According to HSE06 hybrid DFT, Zr₄CO [P2/m] has a calculated band gap of 0.00 eV.

According to r2SCAN+rVV10, SrSn₃Br₈ [R3̄m] has a field gradient Vzz (Sr) of 2.42 ×10²¹ V/m², a field gradient's asymmetry (Sr) of 0.00, a quadrupole coupling size (Sr) of 17.8 MHz, a highest NQR line (Sr) of 2.97 MHz, a field gradient Vzz (Sn) of 2.75 ×10²¹ V/m² and a field gradient's asymmetry (Sn) of 0.11.

At the HSE06 hybrid DFT level, Cs₅ScO₄ [Pmmn] shows a calculated band gap of 2.94 eV.

At the r2SCAN+rVV10 level, Cs2ScI5 [I4mm] shows a hole mass (in the ab plane) of 1.2 m_e and a hole mass (along c) of 2.5 m_e.

According to r2SCAN meta-GGA, NZP-type RbTi₂(PO₄)₃ (at 300 K) has a cubic forces at classical thermal displacements percent of harmonic of 13, a four phonon percent of heat carrying phonons scattering of 20 and a tunnelling percent of conductivity of 35.

According to r2SCAN+rVV10 with HSE06 band edges, an iodine atom occupying a selenium lattice site (I_{Se}) in GaSe₂ [P1] (site 1a at 0.4 0.49 0.43, in the growth that favours it most) has a formation energy with Fermi level at valence band top (charge +1) of 1.08 eV, a formation energy with Fermi level at valence band top (charge 0) of 1.70 eV and a formation energy with Fermi level at valence band top (charge -1) of 2.85 eV.

According to HSE06 hybrid DFT, RbSiH [P2₁/m] has a calculated band gap of 1.32 eV.

According to r2SCAN meta-GGA, Hf₄VSn [C2/c] has a net moment of 0.05 μB per atom.

According to r2SCAN with HSE06 band edges, the oxygen self-interstitial (Oᵢ) in Sr₃B₆O₁₁F₂ [P2₁] has a zero phonon line (electron capture at charge -1) of 4.45 eV, a relaxation energy (electron capture at charge -1) of 1.89 eV, a mean phonon energy (electron capture at charge -1) of 81 meV, a lower bound on the Huang Rhys factor (electron capture at charge -1) of 23.4 and an emission peak if radiative (electron capture at charge -1) of 2.56 eV.

According to r2SCAN+rVV10, Mn₃N₄ [P3̄m1] (remark: the magnetic order is undecided) has a net moment of 0.44 μB per atom.

According to r2SCAN meta-GGA, Rh₅Ir₂Pt₅ [C2/m] has a nearest neighbours (Rh–Pt) of 2.70 Å, a nearest neighbours (Rh–Ir) of 2.71 Å and a nearest neighbours (Pt–Pt) of 2.73 Å.

At the r2SCAN meta-GGA level, PtCrGeO₆ [P4₂nm] shows an electron mass (in the ab plane) of 3.5 m_e and an electron mass (along c) of 7.0 m_e.

According to DFT-LDA, Ag₂ZnGa [Cmmm] has a density of states within about 0.2 eV of the Fermi level of 0.278 states/eV per atom and a mean Fermi velocity of 10.01 10⁵ m/s.

At the HSE06 + spin-orbit coupling level, positive charge carriers (holes) in YP₅ [P2₁/m] shows a Seebeck coefficient at 600 K (doping 1e+18 per cm³) of 553 μV/K, a Seebeck coefficient at 600 K (doping 1e+19 per cm³) of 364 μV/K, a Seebeck coefficient at 600 K (doping 1e+20 per cm³) of 188 μV/K and a Seebeck coefficient at 600 K (doping 1e+21 per cm³) of 88 μV/K.

At the BEEF-vdW level, a selenium atom occupying a tellurium lattice site (Se_{Te}) (next to 3 Ca, 1 La and 2 Y) in Ca₄LaY₃Te₈ [R3̄m] (1 in 16) (remark: doubtful: it includes the strain energy of another functional's geometry) shows a substitution energy of -0.71 eV.

At the r2SCAN meta-GGA level, Ta₃FeB₇ [Cmcm] shows a net moment of 0.00 μB per atom.

According to r2SCAN meta-GGA, ordered Ba₀.₈Ca₀.₂F₂ [I4/m] has an electron density of states mass of 0.55 m_e, an effective density of conduction states at 300 K of 1e+19 per cm³, a distance to the next conduction band of 0.48 eV, a hole mass of 11 m_e, a hole density of states mass of 20 m_e and an effective density of valence states at 300 K of 2.3e+21 per cm³.

At the r2SCAN meta-GGA level, Ru₂IrO₅ [Pm] shows a density of 9.09 g/cm³, an energy above competing phases of 57 meV/atom, a cohesive energy of 5.26 eV/atom and a states at Fermi level of 0.45 per eV per atom.

According to r2SCAN meta-GGA, PdCuZn₆ [R3̄m] has a width of hyperbolic range of 0.00 eV and a mean interband ε2 from 800 to 2500 nm of 7.2.

At the r2SCAN meta-GGA level, CeNiSn [P6₃/mmc] shows a states at the Fermi level per eV per atom of its element (Ce 5d) of 0.52, a states at the Fermi level per eV per atom of its element (Ce 4f) of 1.39, a states at the Fermi level per eV per atom of its element (Ni 3d) of 0.73, a states at the Fermi level per eV per atom of its element (Sn 5s) of 0.010 and a states at the Fermi level per eV per atom of its element (Sn 5p) of 0.61.

At the r2SCAN meta-GGA level, MgTi2Ir2 [P4/mbm] shows a field gradient Vzz (Mg) of 3.09 ×10²¹ V/m², a field gradient's asymmetry (Mg) of 0.00, a quadrupole coupling size (Mg) of 14.9 MHz, a highest NQR line (Mg) of 4.46 MHz, a field gradient Vzz (Ti) of 4.37 ×10²¹ V/m² and a field gradient's asymmetry (Ti) of 0.38.

According to r2SCAN + spin-orbit coupling, negative charge carriers (e⁻) in brenkite (Ca₂(CO₃)F₂) has a Seebeck coefficient at 300 K (doping 1e+18 per cm³) of -727 μV/K, a Seebeck coefficient at 300 K (doping 1e+19 per cm³) of -528 μV/K, a Seebeck coefficient at 300 K (doping 1e+20 per cm³) of -331 μV/K and a Seebeck coefficient at 300 K (doping 1e+21 per cm³) of -141 μV/K.

At the r2SCAN meta-GGA level, ScFeP [P-62m] shows a log moment slope with log volume of 2.34 and a hydrostatic bulk modulus of 128 GPa.

According to r2SCAN meta-GGA, PdAu₄ [C2/m] has a states at Fermi level with spin-orbit coupling of 0.29 per eV per atom.

At the DFT-LDA level, D019 Ni₃In shows a density of states within about 0.2 eV of the Fermi level of 1.131 states/eV per atom, a spin polarisation near the Fermi level of -40.39 % and a largest spin moment on one atom of 0.165 μB.

At the r2SCAN+rVV10 level, SrLa₂Se₄ [I4̄2d] (at 300 K) shows a median free path (heat carriers) of 13 nm, a median speed (heat carriers) of 2.1 km/s and a median lifetime (heat carriers) of 6.2 ps.

At the r2SCAN meta-GGA level, Na2Cd(SO4)2·4H2O [P21/c] shows an elastic constant (C11) of 55.9 GPa, an elastic constant (C12) of 27.1 GPa, an elastic constant (C13) of 26.0 GPa, an elastic constant (C22) of 51.3 GPa, an elastic constant (C23) of 20.4 GPa and an elastic constant (C33) of 69.7 GPa.

At the r2SCAN meta-GGA level, RhPt₃Al₂ [Pmc2₁] shows a permittivity at 633 nm (ε1) of -2.9 and a permittivity at 633 nm (ε2) of 25.

According to r2SCAN+rVV10, a film of tetragonal Ba₂PbO₄ (110) on tetragonal SnO₂ (101) has a work of separation of 1.71 J/m², a shortest distance across of 2.03 Å and an interface dipole of -2.06 eV.

At the vdW-DF-cx level, an yttrium atom occupying a lanthanum lattice site (Y_{La}) in La₂RuNi₃ [R3̄m] (1 in 8) (remark: doubtful: it includes the strain energy of another functional's geometry) shows a substitution energy of -0.37 eV.

At the r2SCAN meta-GGA level, Mg2MnN3 [Cmc21] shows a hole mass (along c) of 1.6 m_e, a hole mass (along a) of 6.2 m_e and a hole mass (along b) of 7.3 m_e.

According to r2SCAN+rVV10 with HSE06 band edges, an arsenic atom occupying a germanium lattice site (As_{Ge}) in GeSe₂ [Fdd2] (site 16b at 0.12 0.14 -0.02) has a transition level above valence band (+1/0) of 1.26 eV, a transition level below conduction band (+1/0) of 1.23 eV, a transition level above valence band (0/-1) of 1.41 eV and a transition level below conduction band (0/-1) of 1.07 eV.